Simulation summary

Within r2SCAN, the Sr-Ga compound SrGa2 (Imma) is found to have a unit cell volume (12 atoms) of 281.0 Å³.

Within PBEsol, B2CSe (I-42d) is found to have a unit cell volume of 155.4 Å³, a number of formula units Z of 4 and a volume per atom of 9.710 Å³.